{"formula": "B3V", "sg": "R-3m, rhombohedral", "xc": "vdW-DF3-opt2", "unit cell volume (hexagonal axes) [Å³]": 200.3, "number of atoms in the cell": 24}